{"formula": "ordered PtAl₀.₇₅Ga₀.₂₅Ge", "sg": "P-43m", "xc": "HSE06 hybrid DFT", "remark": "doubtful", "density of states N(E) averaged over approximately EF ± 0.4 eV [states/eV per atom]": 0.329}
{"formula": "Pd₅Ti₃", "sg": "Ibam", "case": "neutral titanium-site vacancy (next to 10 Pd and 2 Ti), supercell of 32 atoms", "xc": "HSE06 hybrid DFT", "density of states N(E) averaged over approximately EF ± 0.4 eV [states/eV per atom]": 0.507}
{"formula": "Ta3Sn", "sg": "P4/mmm", "case": "Bi substituting for Sn, 1 in 8", "xc": "r2SCAN meta-GGA", "density of states N(E) averaged over approximately EF ± 0.4 eV [states/eV per atom]": 0.659}
{"formula": "Nb2Ru2Au", "sg": "P4/mbm", "case": "Cu substituting for Au, 1 in 6", "xc": "r2SCAN meta-GGA", "density of states N(E) averaged over approximately EF ± 0.4 eV [states/eV per atom]": 0.620}
{"formula": "diamond cubic tin", "case": "platinum substitutional, 1-in-32 replacement", "xc": "r²SCAN+rVV10", "density of states N(E) averaged over approximately EF ± 0.4 eV [states/eV per atom]": 0.238}
{"formula": "Ni₆Pt₂LaCaB₂", "sg": "P6/mmm", "case": "+2% biaxial strain in (0001), no Poisson relaxation", "xc": "WC", "density of states N(E) averaged over approximately EF ± 0.4 eV [states/eV per atom]": 0.495, "strain energy [meV/atom]": 11.68, "avg. in-plane stress (+ = tension) [GPa]": 7.009}
{"formula": "PbSnGeSi", "sg": "I2₁2₁2₁", "xc": "DFT (PBEsol)", "density of states N(E) averaged over approximately EF ± 0.4 eV [states/eV per atom]": 0.145, "Sn₂GeSi–Pb₂GeSi mixing energy (I212121 endmembers as reference) [meV/atom]": -1.260}
{"formula": "V₂TaN₃", "sg": "P31m", "xc": "r2SCAN meta-GGA", "density of states N(E) averaged over approximately EF ± 0.4 eV [states/eV per atom]": 0.488}